* gamma-Si3N4: GLLB-SC (remark: doubtful) reciprocal of the direction-averaged inverse hole effective mass 0.793 m_e
* InB3N4 (P-43m), +1.5% biaxial strain in the (001) plane: GGA-PBE reciprocal of the direction-averaged inverse hole effective mass 0.968 m_e, strain energy per atom 5.092 meV per atom, average in-plane normal stress (+ tensile, − compressive) 6.794 GPa